Calculations on ScPt$_2$Ga [P6$_3$/mmc, no. 194] with r2SCAN yield a unit-cell volume of 136.5 Å³ and a number of formula units Z of 2.